DFT results

monoclinic Ce₅PuN₆ in C2/m was studied in r²SCAN, where its N(EF) including spin-orbit coupling equals 0.84 per eV per atom. Mg2Au6Al in P42/mnm was studied in r²SCAN, where its N(EF) including spin-orbit coupling equals 0.20 per eV per atom.